{"compound": "In₂PtCo₂Pd", "space_group": "P3m1", "method": "HSE12s", "remark": "doubtful: the cells may differ in a second way, such as a distortion that only some of them made, so their differences needn't come from the stated change", "net magnetic moment [μB per atom]": 0.66}
{"compound": "Co₂WNb₃", "space_group": "P4/mmm", "method": "DFT (PBEsol)", "net magnetic moment [μB per atom]": 0.22}
{"compound": "In₃NiCo₂", "space_group": "P4/mmm", "method": "TM", "net magnetic moment [μB per atom]": 0.25}
{"compound": "RePbF₆", "space_group": "R3̄m", "method": "DFT (PBEsol)", "net magnetic moment [μB per atom]": 0.38}